With vdW-DF-C09, we obtain for CdMoTi$_2$ in P4/mmm, tetragonal an electronic DOS in a window of about ±0.2 eV centered on the Fermi energy of 0.911 states/eV per atom and a mean Fermi velocity ⟨v$_F$⟩ of 3.068 10⁵ m/s. Calculations on a (100) film of In$_3$Ru (≈7-Å-thick layer) with DFT-PBEsol yield an electronic DOS in a window of about ±0.2 eV centered on the Fermi energy of 0.536 states/eV per atom. Calculations on the (100) facet of CN$_5$Nb$_2$Ti$_4$ in C2/m, monoclinic (slab thickness = 13.6 Å) with r2SCAN+D3(BJ) yield an electronic DOS in a window of about ±0.2 eV centered on the Fermi energy of 0.416 states/eV per atom. With TM, we obtain for Se$_3$TeTiZr in Cm, monoclinic (biaxially strained by -3% in the (100) plane, cell otherwise fixed) an electronic DOS in a window of about ±0.2 eV centered on the Fermi energy of 0.245 states/eV per atom. Calculations on a (010) film of Sc3Sb2Te (about 12 Å thick ({110} on the underlying cubic axes)) with DFT-PBEsol yield an electronic DOS in a window of about ±0.2 eV centered on the Fermi energy of 0.666 states/eV per atom. With DFT-PBEsol, we obtain for Co3Ge2 in R-3m an electronic DOS in a window of about ±0.2 eV centered on the Fermi energy of 1.056 states/eV per atom, a spin polarisation near the Fermi level of -41.27 % and a maximum atom-resolved spin moment of 0.325 μB. Calculations on AuIr$_3$Y$_4$ in P4/mmm, tetragonal (at 1.5 GPa) with DFT-PBEsol (remark: doubtful) yield an electronic DOS in a window of about ±0.2 eV centered on the Fermi energy of 0.434 states/eV per atom. With HISS, we obtain for a (10-10) film of FePt$_2$ (thickness ≈ 13 Å, Cr substituted for the outermost Fe) an electronic DOS in a window of about ±0.2 eV centered on the Fermi energy of 0.358 states/eV per atom, a spin polarisation near the Fermi level of -31.66 % and a maximum atom-resolved spin moment of 3.754 μB. Calculations on AsCu$_4$ in I4/m, tetragonal (-1.2% axial strain in the [110] direction) with DFT-PBEsol yield an electronic DOS in a window of about ±0.2 eV centered on the Fermi energy of 0.295 states/eV per atom, an energy difference ΔE with respect to the unstrained lattice of 0.533 meV per atom and a uniaxial stress σ (positive in tension) of -1.177 GPa. Calculations on Cs3FeS4 in I4/mmm with vdW-DF-C09 (remark: not the ground state) yield an electronic DOS in a window of about ±0.2 eV centered on the Fermi energy of 0.731 states/eV per atom, a spin polarisation near the Fermi level of -20.02 % and a maximum atom-resolved spin moment of 2.850 μB. With DFT-HSE06, we obtain for C$_3$Nb$_4$ in I4/mmm, tetragonal an electronic DOS in a window of about ±0.2 eV centered on the Fermi energy of 0.313 states/eV per atom. With DFT-r2SCAN, we obtain for CoSi$_2$Ta$_5$ in P-4m2, tetragonal (using the V$_5$CoSi$_2$ cell parameters) an electronic DOS in a window of about ±0.2 eV centered on the Fermi energy of 0.454 states/eV per atom, a modulus of rigidity (Hill average) of 197.7 GPa, a modulus of elasticity (Hill average) of 525.5 GPa, a c$_{11}$ of 895.3 GPa, a c$_{12}$ of 334.7 GPa and a c$_{13}$ of 310.7 GPa.